Calculated properties

RPBE run on ScCoSi (11-21) surface in No. 189 finished: non-dissociative N2 adsorption energy with the RPBE functional = -0.90 eV